First-principles data

1. ThBa2F8 (space group No. 139): r2SCAN electron mass m* in the basal (ab) plane 0.79 mₑ, m_e*[001] 0.70 mₑ